Calculated properties

silicon disulfide in C2/m
functional: DFT-PBEsol
avg. NN distance at the S site (3 neighbors): 2.308 Å